Simulation summary

compound	symmetry	theory	result
Ba₂LaYPd₄	Pmm2, orthorhombic	r²SCAN	volume of the unit cell 221.5 Å³; number of atoms in the cell 8
Co4GeSi3	R3	GFN1-xTB (tight binding)	unit-cell volume (hexagonal axes, 24 atoms) 278.4 Å³
MnIr₂Ga	Fm-3m, cubic	MACE-MPA-0 (machine-learned potential)	unit-cell volume (16 atoms) 225.1 Å³
CuInSiTe4	I-4	HSE	unit-cell volume 446.2 Å³; number of formula units Z 2; volume per atom 31.87 Å³
thorium(IV) nitride	R-3m, rhombohedral	r2SCAN-L	conventional cell volume (hexagonal axes, Z = 3) 357.4 Å³; volume per atom 17.02 Å³
Ru2CoPtSi8	R3m	GGA-PBE	conventional cell volume (hexagonal axes) 534.3 Å³; number of atoms in the cell 36
rhombohedral cadmium metastannate	-	SevenNet-0 (machine-learned potential)	unit cell volume (hexagonal axes, Z = 6) 407.9 Å³
LaCeRu2Sn2	P-6m2	PET-OMat-S (machine-learned potential)	unit cell volume 277.4 Å³; number of atoms in the cell 12